First-principles data

Q: What does r2SCAN give for Ga1 Pd2 Sc1 (P6_3/mmc)?
A: The zz component of the Sc electric-field-gradient tensor in its principal axis system is -2.21 ×10²¹ V/m², the Sc-site field-gradient asymmetry parameter is 0.00, the magnitude of the Sc quadrupole coupling constant is 11.8 MHz, the Sc NQR frequency ν_NQR (highest line) is 2.52 MHz, the zz component of the Pd electric-field-gradient tensor in its principal axis system is -3.49 ×10²¹ V/m² and the Pd-site field-gradient asymmetry parameter is 0.00.

Q: What does r2SCAN give for B2 O6 Pu1 Sr1 (R-3)?
A: The Pu local moment is 3.60 Bohr magnetons.

Task: estimate the r2SCAN+U result for Ba4 Ni1 O12 Os2 (R-3m).
Answer: DOS at the Fermi level (SOC included) 0.23 per eV per atom

Task: estimate the PBE0 result for Sn on Hf's site next to interstitial O in monoclinic HfO2 (P21/c) (remark: the host may rearrange around Sn_Hf–O_i(-4)).
Answer: ε(-2/-4) − E_v 5.03 eV

Q: What does r2SCAN with HSE06 band edges give for Cl on O's site in K2Cd(SeO3)2 (R-3m) (in the growth that favours it most)?
A: The formation energy with the Fermi level at midgap is 2.29 eV.

Task: estimate the r2SCAN shifted to the HSE06 gap result for C (Fd-3m).
Answer: static index of refraction (electronic only) 2.30, ion-clamped dielectric constant 5.30, index of refraction at 589 nm 2.33, V-number 69, direct-transition absorption onset at α = 1 × 10⁴ cm⁻¹ 7.00 eV and calculated absorption threshold measured from the band-gap energy 1.69 eV
Measurements on C (Fd-3m) find a refractive index of 2.42 (diamond, average index) and an electronic permittivity of 5.66 (diamond, square of optical refractive index).

Q: What does r2SCAN give for Hf1 Mo14 Ti1 (Cmmm)?
A: The real part of the dielectric constant at a wavelength of 633 nm is -2.9 and the dielectric loss factor ε″ at 633 nm wavelength is 30.

Task: estimate the r2SCAN result for Cu1 Sc1 Se3 Sn1 (C2/m).
Answer: mean net atomic charge of Cu from Bader analysis 0.39 e, mean net atomic charge of Sc from Bader analysis 1.77 e, mean net atomic charge of Sn from Bader analysis 1.03 e and mean net atomic charge of Se from Bader analysis -1.06 e

Q: What does r2SCAN+rVV10 give for Te5 V1 Y2 (Cmcm)?
A: The mean atomic volume is 30 Å3/atom.

Task: estimate the r2SCAN+rVV10 shifted to the HSE06 gap result for Cl5 V1 (P-1).
Answer: calculated absorption threshold measured from the band-gap energy 0.12 eV, direct-transition absorption onset at α = 10 × 10⁴ cm⁻¹ 2.25 eV, direct-transition absorption coefficient α(589 nm) 0.00 per μm and ideal PCE at 0.5 μm absorber thickness (direct transitions only) 18.8 %

Task: estimate the r2SCAN result for NbPt6Zn (P4/mmm).
Answer: zz component of the Nb electric-field-gradient tensor in its principal axis system 0.44 ×10²¹ V/m², Nb-site field-gradient asymmetry parameter 0.00, magnitude of the Nb quadrupole coupling constant 3.41 MHz, Nb NQR frequency ν_NQR (highest line) 0.569 MHz, zz component of the Zn electric-field-gradient tensor in its principal axis system 0.96 ×10²¹ V/m² and Zn-site field-gradient asymmetry parameter 0.00

Task: estimate the r2SCAN result for BaPtGa6 (P4/mmm).
Answer: bare Drude plasma energy 4.92 eV, unscreened plasma energy (minimum over polarisation directions) 3.14 eV, lowest plasmon energy ħω_pl 12.81 eV, −Re(ε)/Im(ε) at a wavelength of 633 nm 0.25, α_s (opaque sample) 38 % and T_lum (film thickness 10 nm) 27 %

Task: estimate the r2SCAN+U+rVV10 result for Cl6 Tl2 V1 (I4/mmm).
Answer: T_C 2.4 K, mean-field transition temperature T_MF 4.8 K, Curie-Weiss temperature θ_CW 4.8 K, width of the magnon spectrum 8.9 meV, spin-wave stiffness 7.3 meV Å² and micromagnetic exchange constant 0.01 pJ/m

Q: What does r2SCAN give for Sr2MgCu4Ga3 (P-4m2)?
A: The reflectance (λ = 450 nm) is 59 %, the reflectance (λ = 550 nm) is 72 %, the reflectance (λ = 633 nm) is 70 % and the reflectance (λ = 650 nm) is 70 %.

Task: estimate the r2SCAN+rVV10 shifted to the HSE06 gap result for Br6 Ca1 K1 Tb1 (P-31c).
Answer: static index of refraction (electronic only) 1.74, ion-clamped dielectric constant 3.04, index of refraction at 589 nm 1.78, optical anisotropy Δn in the long-wavelength limit 0.011, birefringence at 589 nm 0.012 and V-number 32

Task: estimate the r2SCAN result for In2 Mg3 Sr2 (C2/m).
Answer: elastic stiffness constant C46 -4.6 GPa